{"formula": "ThNF", "sg": "R-3m", "case": "interstitial Th", "xc": "r²SCAN with HSE06 band edges", "remark": "further charges may be stable", "(3+/4+) charge transition level above the VBM [eV]": 1.44, "(3+/4+) charge transition level below the CBM [eV]": 1.85, "(2+/3+) charge transition level above the VBM [eV]": 1.47, "(2+/3+) charge transition level below the CBM [eV]": 1.82, "(+/2+) charge transition level above the VBM [eV]": 2.23, "(+/2+) charge transition level below the CBM [eV]": 1.06}